formula, symmetry, theory, Ps [μC cm⁻²], upper-bound estimate of the polarization reversal barrier Eb [meV atom⁻¹], upper bound to the double-well depth of the polar distortion [meV atom⁻¹], upper limit of the intrinsic coercive field [MV/cm], excess energy of the non-polar reference phase over the polar crystal [meV atom⁻¹]
Al2Se3, "Cc, monoclinic", DFT (r2SCAN), 56.0, 116, 20.8, 49.3, 20.8